We ran r2SCAN on WMoSeS₃ (#156) and found that its powder d is 2.85 pm/V, its largest d with pump and harmonic polarised alike is 4.08 pm/V and its Miller ratio is 0.002 pm/V. When amorphous La67Mg23Hf10 oxide is calculated with r2SCAN+rVV10 (remark: a learned potential made the glass; this method failed its lab check; its conductivities tend to be low), the Allen-Feldman thermal conductivity (100 K) is 0.427 W/(m K), the Allen-Feldman thermal conductivity (150 K) is 0.572 W/(m K), the Allen-Feldman thermal conductivity (200 K) is 0.669 W/(m K), the Allen-Feldman thermal conductivity (250 K) is 0.733 W/(m K), the Allen-Feldman thermal conductivity (400 K) is 0.826 W/(m K) and the Allen-Feldman thermal conductivity (500 K) is 0.852 W/(m K). When Al on In's site next to Mg on In's site in bixbyite In2O3 (Ia-3) is calculated with HSE06, the transition level above valence band (0/-1) is 0.95 eV and the transition level below conduction band (0/-1) is 1.65 eV. When Si₃Ge₂Sn (#156) is calculated with HSE06, the computed smallest direct gap is 0.389 eV. We ran r2SCAN on a random alloy of Cu₂Zn₀.₇₅Mg₀.₂₅SiSe₄ (#31) and found that its mixing energy is 0.7 meV/atom, its interaction parameter is 0.028 eV per shared site, its density is 5.12 g/cm³ and its volume above Vegard's law is 0.0 %. When the 193Ir Mössbauer spectrum of Y2Ir3PdSi4 (P-4m2) is calculated with r2SCAN, the mean isomer shift against Ir metal is 0.92 mm/s. When C₄O₆ (#14) is calculated with r2SCAN+D3(BJ), the mean electron effective mass is 0.75 electron masses. We ran r2SCAN on Li₅AsS₄Br₂ (#38) and found that its mean electron effective mass is 1.40 electron masses. We ran HSE06 on Na₆H₂ClF₃ (#8) and found that its elastic Debye temperature is 412.4 K. We ran r2SCAN+U on CaCuPtO₄ (#74) and found that its mean spins with what they induce (Cu) is 1 μB. We ran r2SCAN on KPrP4O12 (C2/c) and found that its bulk modulus is 30 GPa. We ran r2SCAN shifted to the HSE06 gap on Sr₄N₂IF (#166) and found that its refractive index at 589 nm (across c) is 2.29 and its refractive index at 589 nm (along c) is 2.33. We ran r2SCAN+rVV10 on ZnAu₂(CN)₈·8H₂O (#2) and found that its distance to the next valence band is 0.44 eV. We ran r2SCAN on KLaIn₂I₆ (#146) and found that its computed band gap is 2.53 eV. Experimentally, unstrained ZrS2 (phase not stated) has a band gap of 1.7 eV (bulk). We ran HSE06+D3 on ZrS₂ (#186) (ε_biax = +1% in the (0001) plane, all other strains zero) and found that its computed band gap is 1.99 eV. We ran r2SCAN on Co₈FeS₈ (#225) and found that its states at the Fermi level is 0.34 per eV per atom. We ran r2SCAN+U+rVV10 on CoOs2F12 (P-1) and found that its net magnetic moment is 0.00 μB per atom. When CaMg₂Cu₉ (#166) is calculated with r2SCAN, the reflectance (450 nm) is 61 %, the reflectance (550 nm) is 69 %, the reflectance (633 nm) is 76 % and the reflectance (650 nm) is 78 %. We ran HSE06 on ordered Cs₁.₅Rb₁.₅Bi (#156) and found that its computed band gap is 0.34 eV. We ran r2SCAN on Mg₃Cd₃Se₂Te₄ (#156) (biaxially strained by +1% in the (0001) plane) and found that its strain normal to the (0001) plane is -0.819 %. We ran r2SCAN+rVV10 shifted to the HSE06 gap on Pr6RuBr10 (P-1) and found that its refractive index at 589 nm (at 9° from a) is 2.13, its refractive index at 589 nm (at 22° from b) is 2.65 and its refractive index at 589 nm (at 37° from c) is 2.78. We ran HSE06 on Mn on the Ga site (Mn(Ga)) in Sr₃GaN₃ (#176) (remark: further charges may be stable) and found that its transition level above valence band (+2/+1) is 0.88 eV and its transition level below conduction band (+2/+1) is 0.54 eV. We ran r2SCAN on PdAgSn (P4/nmm) and found that its volume is 18.8 Å³ per atom. When the (110) surface of MnFe4Ni5 (P4/m) (15.6 Å film) is calculated with r2SCAN, the surface energy is 2.62 J/m². When holes in RhSnSbO₆ (#102) is calculated with r2SCAN+SOC (remark: The undoped crystal's own electrons and holes change the coefficient by 10 μV/K or more up to 10¹⁸ per cm³ at 900 K, and the second set's often at heavier doping and lower temperature too. Those values hang on the gap, and on giving electrons and holes the same relaxation time. r2SCAN usually makes a gap too narrow. HSE06 gives these bands a gap of 2.65 eV; The holes are so heavy that they may hop rather than move in bands, which the calculation assumes), the Seebeck coefficient at 300 K (doping 1e+18 per cm³) is 794 μV/K, the Seebeck coefficient at 300 K (doping 1e+19 per cm³) is 595 μV/K, the Seebeck coefficient at 300 K (doping 1e+20 per cm³) is 397 μV/K and the Seebeck coefficient at 300 K (doping 1e+21 per cm³) is 203 μV/K. When BaLaTi₂O₆ (#123) is calculated with optPBE-vdW, the density of states within about 0.2 eV of the Fermi level is 0.291 states/eV per atom. We ran GW (G₀W₀@r2SCAN) on cubic antiperovskite Ca₃BiN and found that its computed band gap is 1.41 eV. When Li₂PbO₃ (#15) is calculated with r2SCAN, the distance to the next valence band is 0.00 eV. We ran HSE06 on a Ba vacancy (V(Ba)) in BaSi₄O₉ (#188) and found that its transition level above valence band (-1/-2) is 0.97 eV and its transition level below conduction band (-1/-2) is 5.22 eV. We ran r2SCAN+U+rVV10 on NiCl₂F₂ (#127) and found that its energy above hull is 292 meV/atom and its density is 3.31 g/cm³. When amorphous Zr66Hf34 oxide is calculated with r2SCAN+rVV10 (remark: a learned potential made the glass), the Cahill-Pohl minimum thermal conductivity at 300 K is 1.0 W/(m K), the Cahill-Pohl minimum thermal conductivity at high temperature is 1.1 W/(m K), the longitudinal speed of sound is 5.42 km/s and the transverse speed of sound is 2.74 km/s. We ran HSE06 on CdSn₃S₄ (#123) and found that its lowest optical phonon at the zone centre (negative if imaginary) is -97.10 cm⁻¹.